{"compound": "CaCu2F8", "space_group": "I422, no. 97", "method": "r2SCAN", "unit cell volume (Z = 2) [Å³]": 290.2}
{"compound": "PbSi4CGe4", "space_group": "R3m, no. 160", "method": "PBEsol", "volume of the unit cell (hexagonal axes, 30 atoms) [Å³]": 611.1}